{"formula": "GeSiS3", "sg": "P21/c", "case": "Si on Ge's site, in the growth that favours it most", "xc": "r²SCAN+rVV10 with HSE06 band edges", "remark": "further charges may be stable", "defect formation enthalpy with the Fermi energy at midgap [eV]": 1.58}
{"formula": "ZnGaON", "sg": "Pca21", "case": "Si on Ga's site, in equilibrium with the phases into which the crystal would decompose", "xc": "r²SCAN with HSE06 band edges", "remark": "further charges may be stable", "defect formation enthalpy with the Fermi energy at midgap [eV]": -0.39}
{"formula": "MgCN2", "sg": "R-3m, #166", "case": "Li in an interstitial position (Li_{i}), in the growth that favours it most", "xc": "r²SCAN with HSE06 band edges", "remark": "further charges may be stable", "defect formation enthalpy with the Fermi energy at midgap [eV]": 1.31}
{"formula": "LiN3", "sg": "C2/m, #12", "case": "H in an interstitial position (H_{i}), in the growth that favours it most", "xc": "r²SCAN with HSE06 band edges", "defect formation enthalpy with the Fermi energy at midgap [eV]": 1.97}
{"formula": "Sc4C3", "sg": "I-43d, #220", "case": "Co-for-Sc substitution (Co_{Sc}), in the growth that favours it most", "xc": "r²SCAN with HSE06 band edges", "remark": "further charges may be stable", "defect formation enthalpy with the Fermi energy at midgap [eV]": 1.63}
{"formula": "Ge2TeSe", "sg": "Pm", "case": "As on Ge's site, site 1b at 0.46 0.5 0.47, in the growth that favours it most", "xc": "r²SCAN+rVV10 with HSE06 band edges", "remark": "further charges may be stable", "defect formation enthalpy with the Fermi energy at midgap [eV]": 0.74}
{"formula": "rock-salt PbSe", "sg": "Fm-3m", "case": "F on Se's site, in the growth that favours it most", "xc": "r²SCAN+rVV10 with HSE06 band edges", "remark": "further charges may be stable", "defect formation enthalpy with the Fermi energy at midgap [eV]": 0.63}
{"formula": "chalcopyrite AgGaSe2", "sg": "I-42d", "case": "interstitial Ga, in the growth that favours it most", "xc": "r²SCAN+rVV10 with HSE06 band edges", "remark": "further charges may be stable", "defect formation enthalpy with the Fermi energy at midgap [eV]": 2.38}